With r²SCAN, we obtain for Mg₆Pd₁₀Cu intermetallic [P3̄1m, trigonal] a states at the Fermi level of 0.30 per eV per atom.
With r2SCAN+rVV10, we obtain for AuIn₄S₃ (gold indium sulfide) [Pmmn, orthorhombic] a states at the Fermi level of 0.22 per eV per atom.
Calculations on Rh₂SnBi intermetallic [P6̄m2, hexagonal] with r²SCAN yield a states at the Fermi level of 0.45 per eV per atom.
With r²SCAN, we obtain for Mg₄Rh₅Ge (magnesium rhodium germanide) [P4/mmm, tetragonal] a states at the Fermi level of 0.33 per eV per atom.
Calculations on HfZrC [C2/m] with r²SCAN yield a states at the Fermi level of 0.60 per eV per atom.
Calculations on YGa₆Al intermetallic [P4/mmm, tetragonal] with r²SCAN yield a states at the Fermi level of 0.36 per eV per atom.
With r²SCAN, we obtain for Pd₃TlH (palladium thallium hydride) [Pm3̄m, cubic] a states at the Fermi level of 0.079 per eV per atom.
Calculations on CeAg3Br2Cl6 [C2/m] with r2SCAN+rVV10 yield a states at the Fermi level of 0.58 per eV per atom.
Calculations on Sc₈P₃Te₄S [R3̄m, rhombohedral] with r²SCAN yield a states at the Fermi level of 0.43 per eV per atom.
Calculations on NiRh₂Pd intermetallic [P4/mmm, tetragonal] with r²SCAN yield a states at the Fermi level of 1.15 per eV per atom.
With r²SCAN, we obtain for Ag2MgInS4 [I-4] a states at the Fermi level of 0.85 per eV per atom.
With r²SCAN, we obtain for Sr₂NiPd₃Ge₄ (strontium nickel palladium germanide) [P4̄m2, tetragonal] a states at the Fermi level of 0.49 per eV per atom.
Calculations on RuIr₂Zn intermetallic [P4/mmm, tetragonal] with r²SCAN yield a states at the Fermi level of 0.63 per eV per atom.
With r2SCAN+rVV10, we obtain for Ba₂InSnS₅ (barium indium tin sulfide) [Cmc2₁, orthorhombic] a states at the Fermi level of 0.11 per eV per atom.
With r²SCAN, we obtain for BaMg₃ intermetallic [Fm3̄m, cubic] a states at the Fermi level of 0.62 per eV per atom.
Calculations on La₈Al₂Si (lanthanum aluminum silicide) [C2/m, monoclinic] with r²SCAN yield a states at the Fermi level of 0.83 per eV per atom.
Calculations on La2Ni9Ga [Cmmm] with r²SCAN yield a states at the Fermi level of 0.71 per eV per atom.
With r²SCAN, we obtain for Ca2Zn3Ge [Pmc21] a states at the Fermi level of 0.32 per eV per atom.
With r²SCAN, we obtain for Mn₂CoAl₃ intermetallic [P4/mmm, tetragonal] a states at the Fermi level of 0.36 per eV per atom.
With r²SCAN, we obtain for Dy3Ru2Ge3 [Cmcm] a states at the Fermi level of 0.39 per eV per atom.
Calculations on La₂Rh₃PdAs₄ (lanthanum rhodium palladium arsenide) [P4̄m2, tetragonal] with r²SCAN yield a states at the Fermi level of 0.55 per eV per atom.
Calculations on Nb₂Pd₉Al intermetallic [P4/mmm, tetragonal] with r²SCAN yield a states at the Fermi level of 0.69 per eV per atom.
With r²SCAN, we obtain for Au2GaAl6 [Immm] a states at the Fermi level of 0.18 per eV per atom.
Calculations on Y₂MgCu₃Ga₄ intermetallic [P4̄m2, tetragonal] with r²SCAN yield a states at the Fermi level of 0.45 per eV per atom.